- triclinic LiMgCd2ZnAlS6 in P1, P_S: the study of a defect (r2SCAN+rVV10, along one configuration coordinate) room-temperature width of the acceptor's emission band 0.34 eV, defect's Huang-Rhys factor 11.3